crystal, space group, case, theory, result
Na2S2O6·2H2O, Pnma, "(011)-oriented surface, top layer O, then O and Na", r2SCAN, Δz of surface O (positive away from the slab center) -0.14 Å
Ba4MgAu intermetallic, P-1, -, r2SCAN, E_hull 46 meV per atom; energy of cohesion 2.48 eV/atom; density 4.58 g cm⁻³; ΔHf (incl. SOC) -0.269 eV/atom